{"formula": "Al₂BInN₄", "sg": "P4̄2m, tetragonal", "case": "at 7.5 GPa", "xc": "r2SCAN50", "calculated bandgap [eV]": 6.47}